When TeO2 (Pbcn) is calculated with r2SCAN+rVV10, the volume of the conventional unit cell (Z = 4) is 181.1 Å³.

When tetragonal Pt₈Sn (No. 139) is calculated with r²SCAN, the volume of the conventional unit cell is 282.4 Å³ and the number of formula units Z is 2.

We ran GGA-PBEsol on TaNi7 (P-6m2) and found that its volume of the conventional unit cell (Z = 1) is 89.22 Å³.

We ran r²SCAN on LaPt2Si2 (P4/nmm) and found that its volume of the conventional unit cell (10 atoms) is 182.8 Å³ and its volume per atom is 18.28 Å³.

When tetragonal thallium monosulfide (No. 140) is calculated with r²SCAN, the volume of the conventional unit cell is 427.7 Å³ and the number of formula units Z is 8.

When Mg7Ga (P4/mmm) is calculated with r2SCAN+rVV10, the volume of the conventional unit cell is 171.3 Å³, the number of formula units Z is 1 and the volume per atom is 21.41 Å³.

We ran PET-OMAD-S (machine-learned potential) on rhombohedral Ge₂SeTe (No. 166) and found that its volume of the conventional unit cell (hexagonal axes) is 282.9 Å³ and its number of atoms in the cell is 12.

We ran GGA-PBE on trigonal Ni₂ZrTe₂ (No. 164) and found that its volume of the conventional unit cell (Z = 1) is 118.2 Å³.

We ran r2SCAN+rVV10 on monoclinic CuAuO(SeO₃) (No. 14) and found that its volume of the conventional unit cell (Z = 4) is 391.4 Å³.

When orthorhombic Y₃Sc₂Rh₃ (No. 63) is calculated with r²SCAN, the volume of the conventional unit cell (Z = 4) is 707.8 Å³.

We ran r²SCAN on cubic Y₄AlSe₃ (No. 221) and found that its volume of the conventional unit cell is 198.3 Å³ and its number of formula units Z is 1.

When Dy₃Ga₅O₁₂ garnet is calculated with r²SCAN, the volume of the conventional unit cell is 1846 Å³ and the number of formula units Z is 8.

We ran PET-OMat-S (machine-learned potential) on Ti2CoAl5 (C2/m) and found that its volume of the conventional unit cell is 244.5 Å³ and its number of atoms in the cell is 16.

We ran r²SCAN on RbLi3BeO3 (Cmmm) and found that its volume of the conventional unit cell (Z = 4) is 334.7 Å³.

We ran r²SCAN on Ba2SnB6S12 (R-3) and found that its volume of the conventional unit cell (hexagonal axes, 63 atoms) is 1428 Å³ and its volume per atom is 22.67 Å³.

When orthorhombic Mn₄InAl (No. 65) is calculated with r2SCAN+rVV10, the volume of the conventional unit cell is 149.8 Å³ and the number of formula units Z is 2.

When orthorhombic Ag₆Cu (No. 71) is calculated with GGA-PBEsol, the volume of the conventional unit cell is 223.3 Å³ and the number of atoms in the cell is 14.

When orthorhombic Ag₂CdGeS₂Se₂ (No. 42) is calculated with GGA-PBEsol, the volume of the conventional unit cell is 766.1 Å³ and the number of formula units Z is 4.

When triclinic LiGaB₂O₅ (No. 1) is calculated with r²SCAN, the volume of the conventional unit cell is 115.6 Å³, the number of formula units Z is 1 and the volume per atom is 12.84 Å³.

When Ba2SrTi3O9 (Cmmm) is calculated with GGA-PBE, the volume of the conventional unit cell (Z = 2) is 384.2 Å³ and the volume per atom is 12.81 Å³.

When tetragonal BaPtHgGa₂ (No. 119) is calculated with PET-OMat-S (machine-learned potential), the volume of the conventional unit cell (Z = 2) is 239.5 Å³.

We ran CHGNet 0.3.0+D3(BJ) (machine-learned potential) on InAl5N6 (P3m1) and found that its volume of the conventional unit cell is 134.5 Å³ and its number of atoms in the cell is 12.

When rhombohedral Na₂PbHgCl₆ (No. 146) is calculated with LAK, the volume of the conventional unit cell (hexagonal axes, 30 atoms) is 807.8 Å³ and the volume per atom is 26.93 Å³.

When monoclinic NiCoB₂ (No. 11) is calculated with GGA-PBEsol, the volume of the conventional unit cell is 61.61 Å³ and the number of atoms in the cell is 8.

When SrCu2Sb2 (P-4m2) is calculated with GGA-PBE, the volume of the conventional unit cell is 125.6 Å³ and the number of formula units Z is 1.

When tetragonal silver mercury iodide (No. 111) is calculated with LDA, the volume of the conventional unit cell (Z = 1) is 229.8 Å³.

When bcc gold is calculated with EAM (force field), the volume of the conventional unit cell (2 atoms) is 34.51 Å³ and the volume per atom is 17.25 Å³.

When Ca6Mg3AgAu2 (Cmmm) is calculated with PET-OMAD-S (machine-learned potential), the volume of the conventional unit cell (24 atoms) is 633.0 Å³ and the volume per atom is 26.37 Å³.

When Co3Cu3Al2 (R-3m) is calculated with EAM (force field), the volume of the conventional unit cell (hexagonal axes) is 300.2 Å³ and the number of formula units Z is 3.

We ran r2SCAN+U on monoclinic Sr₄LaMn₅O₁₃ (No. 10) and found that its volume of the conventional unit cell is 288.7 Å³ and its number of atoms in the cell is 23.

We ran BEEF-vdW on tetragonal TaNi₆Sn (No. 123) and found that its volume of the conventional unit cell is 102.9 Å³ and its number of formula units Z is 1.

When rhombohedral barium hexafluorostannate (No. 166) is calculated with GGA-PBEsol, the volume of the conventional unit cell (hexagonal axes) is 360.9 Å³ and the number of atoms in the cell is 24.